Task: estimate the r²SCAN result for Ga3Pt4TiSr2 (P-4m2).
Answer: NN Pt–Ga separation 2.55 angstrom, NN Ti–Pt separation 2.60 angstrom and NN Sr–Ga separation 3.23 angstrom

Q: What does r²SCAN+rVV10 with HSE06 band edges give for V_K in K8At5Br3 (R-3m) (18h site at (0.16, 0.84, 0.59))?
A: The acceptor ionization energy (−/0) is 1.62 eV and the transition level ε(−/0) measured down from the CBM is 2.39 eV.

Task: estimate the r²SCAN+U result for MoZnF6 (R-3).
Answer: electron effective mass m_n* (density of states) 21 m_e, effective density of states in the conduction band at 300 K 2.5e+21 cm^-3, energy separation to the next conduction band of the same spin 2.57 eV, absolute energy difference between the majority- and minority-spin conduction band edges 1.14 eV, hole mass 8.0 m_e and hole density-of-states effective mass 15 m_e

Q: What does r²SCAN+D4 give for Mg2TeSe (P4/mmm)?
A: The average electronic part of the relative permittivity is 6.629 and the mean long-wavelength refractive index is 2.575.

Task: estimate the r²SCAN+D3(BJ) result for HgAl4As4S (R3m) (on the lattice of HgGa4As4S).
Answer: calculated lowest direct band-gap energy E_dir 1.691 eV

Task: estimate the r²SCAN with HSE06 band edges result for O vacancy in KBOF2 (P21/c) (site 4e at 0.14 0.24 0.63) (remark: further charges may be stable).
Answer: zero-phonon transition energy for electron capture by the q = +2 defect 4.71 eV, reorganisation energy λ for electron capture by a centre of charge +2 3.03 eV, average vibrational quantum for electron capture by a centre of charge +2 49 meV, lower limit of the Huang-Rhys parameter for electron capture at q = +2 62.2, classical NMP barrier (e⁻ capture, initial charge state +2) 0.23 eV and luminescence band maximum for radiative capture of an electron by the defect with charge +2 1.68 eV

Q: What does r²SCAN give for N_i in InGaZnO4 glass (site-averaged, E_F at the VBM, chemical potential referenced to molecular N2) (remark: the same calculation in HSE06 failed its lab check; a learned potential made the glass)?
A: The defect formation energy (q = +1) is 2.05 eV, the defect formation energy (q = 0) is 3.08 eV, the defect formation energy (q = -1) is 4.56 eV, the defect formation energy (q = -2) is 7.14 eV and the defect formation energy (q = -3) is 9.08 eV.

As measured, YTaO4 (phase not stated) has an optical gap of 5.1 eV (undoped, absorption and luminescence spectra).
Q: What does GGA-PBEsol give for yttrium orthotantalate (Cmc21)?
A: The calculated bandgap is 3.54 eV.

Task: estimate the r²SCAN result for Ca2P2O7·2H2O (P-1).
Answer: valence-band separation E_v1 − E_v2 0.00 eV

Q: What does r²SCAN give for YAgAl3 (I-4m2)?
A: The bulk modulus is 85 GPa.

Q: What does r²SCAN+U+rVV10 give for MnMg2Rb3Cl9 (P-3m1)?
A: The volume is 24.9 Å³/atom.

Q: What does r²SCAN+D4 give for Ruddlesden-Popper ZrBa2S4?
A: The volume is 27.8 Å³/atom.